Computed values

With DFT-r2SCAN, we obtain for Na4V2O7 [P212121] a mass per unit volume of 2.70 g/cm^3, an E_compound − E_competing phases of -10 meV/atom and an E_coh of 4.99 eV per atom. Calculations on Ag1 Au3 Mg4 Sb4 [#215] with DFT-PBEsol yield a mass per unit volume of 7.917 g/cm^3, an average nearest-neighbor distance ⟨dNN⟩ of 2.775 Å, an a of 6.456 Å, a mean interatomic distance between silver and its 8 nearest neighbouring atoms of 2.810 Å and a mean interatomic distance between gold and its 8 nearest neighbouring atoms of 2.791 Å.